First-principles data

At the BEEF-vdW level, CsK₃Hf₄Te₈ (R3m, #160) shows a cell volume V (hexagonal axes) of 1582 Å³ and a number of atoms in the cell of 48.

At the PBEsol level, GaMnIr₂ (P4/mmm, #123) shows a cell volume V (Z = 1) of 54.34 Å³.